First-principles data

CoVO3 in P-1; r²SCAN+U shifted to the HSE06 gap; refractive index n (λ → ∞) 2.37; high-frequency dielectric constant 5.62; n at 589 nm 2.50; Δn(λ → ∞) 0.277; birefringence (λ = 589 nm) 0.330; constringence 11
PtNi3Ca2As4 in P-4m2; r2SCAN meta-GGA; E_f -0.74 eV per atom
PuKRb2F6 in P21/c; r²SCAN+U; average Bader volume of Rb 27.3 Å^3; average Bader volume of K 19.5 Å^3; average Bader volume of Pu 19.1 Å^3; average Bader volume of F 18.8 Å^3
InGa2Te3 in Cm, sheet, 1 layer; rVV10; cleaving energy 0.35 J/m2
IrRhNiHf in Pmmm; r2SCAN meta-GGA; site-projected magnetic moment of Hf -0.03 μ_B; site-projected magnetic moment of Ni 0.29 μ_B; site-projected magnetic moment of Rh 0.15 μ_B; site-projected magnetic moment of Ir 0.09 μ_B
tetragonal double perovskite GaSr2SbO6; r2SCAN meta-GGA; magnitude of CQ(Ga) 5.99 MHz; highest ν_NQR(Ga) 3.00 MHz; main component Vzz of the EFG tensor at Sb 0.32 ×10²¹ V/m²; EFG asymmetry parameter η at the Sb site 0.00; magnitude of CQ(Sb) 4.23 MHz; highest ν_NQR(Sb) 1.27 MHz
Zn4SeS3 in R3m; r2SCAN meta-GGA; √⟨u_c²⟩ of Zn at 298 K 0.105 Å; √⟨u_⊥c²⟩ of Zn at 298 K 0.106 Å; √⟨u_c²⟩ of Se at 298 K 0.093 Å; √⟨u_⊥c²⟩ of Se at 298 K 0.095 Å; √⟨u_c²⟩ of S at 298 K 0.091 Å; √⟨u_⊥c²⟩ of S at 298 K 0.091 Å
Ba2SiGeTe6 in P1; DFT-LDA (remark: doubtful: it includes the strain energy of another functional's geometry); alloy formation enthalpy from the P-1 parent compounds BaSiTe3 and BaGeTe3 1.814 meV/atom
MgGaAs in C2; r2SCAN meta-GGA; elastic tensor component C44 30.8 GPa; elastic tensor component C55 29.2 GPa; elastic tensor component C66 24.8 GPa; elastic tensor component C15 -3.7 GPa; elastic tensor component C25 2.9 GPa; elastic tensor component C35 2.3 GPa
ZrTiTe4 in C2/m; rVV10; lowest zone-centre optic mode frequency (negative when imaginary) 46.94 cm-1
zinc-blende GaP in F-43m, N on P's site next to a vacancy of P; HSE06 hybrid DFT (remark: N_P–v_P can rearrange into a lower defect; shallow levels aren't counted); maximum stable charge 3 e
AuCuY2O4 in P-6m2; r2SCAN meta-GGA; occupation n_2p per O atom 5.0; barycentre of the filled part of the O 2p band referenced to the valence band edge Ev -3.59 eV